DFT results

crystal; space group; case; theory; result; measured
La5Sn2P2; Cmce; -; r²SCAN+rVV10; "formation energy relative to the convex hull 75 meV/atom; E_coh 5.14 eV atom⁻¹; electronic DOS g(EF) 0.74 per eV per atom; bare electronic specific heat coefficient γ 15.66 mJ/(mol K²); D_calc 6.28 g/cm³; formation enthalpy with spin-orbit coupling -1.238 eV atom⁻¹"; -
HgIn2F2; I4/mmm; -; DFT (r2SCAN); "formation energy relative to the convex hull 36 meV/atom; E_coh 2.88 eV atom⁻¹; electronic DOS g(EF) 0.08 per eV per atom; bare electronic specific heat coefficient γ 0.90 mJ/(mol K²); D_calc 7.30 g/cm³; formation enthalpy with spin-orbit coupling -1.460 eV atom⁻¹"; -
Ni2CuAl; I4/mmm; -1% biaxial strain in the (001) plane; PBEsol+DMFT; electronic specific-heat coefficient γ 3.440 mJ/(mol K²); -
Zr3B4; Immm; -; r²SCAN, harmonic; "vibrational contribution to the entropy at 298 K using the r²SCAN functional 110.6 J/(mol K); r2SCAN maximum zone-center phonon frequency without the nonanalytic correction 688 cm-1; frequency of the most unstable phonon mode from r2SCAN (negative, or 0 if all modes are stable) 0 cm-1; lowest Γ-point optical phonon frequency (r2SCAN, negative if imaginary) 192 cm-1; average phonon frequency (r2SCAN) 400 cm-1; zero-point energy (r2SCAN) 74.5 meV/atom"; -
TiCrAg; P4/nmm; -; DFT (r2SCAN); "formation energy relative to the convex hull 46 meV/atom; E_coh 3.67 eV atom⁻¹; electronic DOS g(EF) 0.29 per eV per atom; bare electronic specific heat coefficient γ 2.04 mJ/(mol K²); D_calc 7.32 g/cm³"; -
Co2HfSi2; I4/mmm; -; PBEsol+DMFT; electronic specific-heat coefficient γ 7.365 mJ/(mol K²); -
Gd3Au4Al2; C2/m; -; DFT (r2SCAN); "formation energy relative to the convex hull 0.0 meV/atom; E_coh 4.50 eV atom⁻¹; electronic DOS g(EF) 0.51 per eV per atom; bare electronic specific heat coefficient γ 10.89 mJ/(mol K²); D_calc 11.21 g/cm³; formation enthalpy with spin-orbit coupling -0.868 eV atom⁻¹"; -
Hf4Bi2SbP; P-3m1; -; DFT (r2SCAN); "formation energy relative to the convex hull 66 meV/atom; E_coh 5.11 eV atom⁻¹; electronic DOS g(EF) 0.26 per eV per atom; bare electronic specific heat coefficient γ 4.88 mJ/(mol K²); D_calc 11.53 g/cm³; formation enthalpy with spin-orbit coupling -0.606 eV atom⁻¹"; -
HfTiSn; P6_3/mmc; -; PBEsol+DMFT; electronic specific-heat coefficient γ 2.262 mJ/(mol K²); -
Ba2HfTiO6; P4mm; -; DFT (r2SCAN); "S_vib(50 K) 17 J/(mol K); S_vib(100 K) 64 J/(mol K); S_vib(200 K) 158 J/(mol K); S_vib(298 K) 233 J/(mol K); S_vib(600 K) 388 J/(mol K); S_vib(1000 K) 511 J/(mol K)"; -
Ba3ZnO; Pm-3m; -; r²SCAN+rVV10; "formation energy relative to the convex hull 52 meV/atom; E_coh 3.41 eV atom⁻¹; electronic DOS g(EF) 0.53 per eV per atom; bare electronic specific heat coefficient γ 6.30 mJ/(mol K²); D_calc 5.12 g/cm³"; -
CaC2-type BaO2; -; -; r²SCAN, harmonic; "first phonon band gap edge ratio from r2SCAN (upper/lower, 1 when there is no gap) 2.56; zero-point energy (r2SCAN) 46.6 meV/atom; vibrational contribution to the entropy at 298 K using the r²SCAN functional 89.4 J/(mol K)"; standard entropy 22.25 cal/(mol K) (298 K)